Computed values

| Formula | Space group | System | Theory | Result |
|---|---|---|---|---|
| GaZnCo4N2 | P-6m2, no. 187 | - | PBEsol+DMFT | largest long-lived d-shell local moment in the paramagnetic state 0.119 μB; largest equal-time local magnetic moment of any d shell 1.451 μB; quasiparticle mass renormalization 1.350 |
| CrCuBaAs2 | I-4m2, no. 119 | - | PBEsol+DMFT | largest long-lived d-shell local moment in the paramagnetic state 2.964 μB; largest equal-time local magnetic moment of any d shell 3.374 μB |
| VO2 | I4_1/amd, no. 141 | - | PBEsol+DMFT | largest long-lived d-shell local moment in the paramagnetic state 0.798 μB; largest equal-time local magnetic moment of any d shell 1.579 μB; quasiparticle mass renormalization 2.358 |
| Ir4Nb | I4/m, no. 87 | - | PBEsol+DMFT | largest long-lived d-shell local moment in the paramagnetic state 0.058 μB; largest equal-time local magnetic moment of any d shell 1.693 μB; quasiparticle mass renormalization 1.017 |
| Al4CoRh2 | P4/mmm, no. 123 | Ag-for-Rh substitution (site 1 of 2), 1 out of 8 | PBEsol+DMFT | largest long-lived d-shell local moment in the paramagnetic state 0.375 μB; largest equal-time local magnetic moment of any d shell 1.391 μB |
| CaPd2SnSi | I4mm | - | PBEsol+DMFT | largest long-lived d-shell local moment in the paramagnetic state 0.014 μB; largest equal-time local magnetic moment of any d shell 0.684 μB; quasiparticle mass renormalization 1.010 |
| LaCoPtSi2 | P4/nmm | - | PBEsol+DMFT | largest long-lived d-shell local moment in the paramagnetic state 0.356 μB; largest equal-time local magnetic moment of any d shell 1.414 μB; quasiparticle mass renormalization 1.466 |
| V | Im-3m | -0.75% uniaxial strain along [111] | PBEsol+DMFT | largest long-lived d-shell local moment in the paramagnetic state 0.314 μB; largest equal-time local magnetic moment of any d shell 1.925 μB; quasiparticle mass renormalization 1.341 |